Within r2SCAN+rVV10, C15H13Cl3EuN3O (space group P-1) is found to have a europium 4f occupation number per atom of 6.2, an occupied Eu 4f band center relative to the valence band maximum of -1.27 eV, a carbon 2p occupation number per atom of 2.8, an occupied C 2p band center relative to the valence band maximum of -4.90 eV, an oxygen 2p occupation number per atom of 5.0 and an occupied O 2p band center relative to the valence band maximum of -4.44 eV.
Mg1 Pt5 Te1 (space group P4/mmm) was studied in r²SCAN, where its mean Bader atomic volume of magnesium equals 5.0 Å3, its mean Bader atomic volume of platinum equals 19.2 Å3 and its mean Bader atomic volume of tellurium equals 18.4 Å3.
Within r²SCAN, Pt1 Rh3 Sb4 Sr2 (space group P-4m2) is found to have an EFG Vzz (Sr) of 0.56 ×10²¹ V/m², an EFG asymmetry parameter η at the Sr site of 0.04, a size of the Sr NMR quadrupolar coupling CQ of 4.12 MHz and a frequency of the uppermost Sr NQR line of 0.687 MHz.
Ir1 Ni2 Sr2 (space group Immm) was studied in r²SCAN, where its net spin moment μS from a spin-orbit calculation equals 0.22 μB per formula unit.